DFT results

With PBEsol, we obtain for Heusler Pd2HfAl a conventional cell volume of 256.6 Å³, a number of formula units Z of 4 and a volume per atom of 16.04 Å³.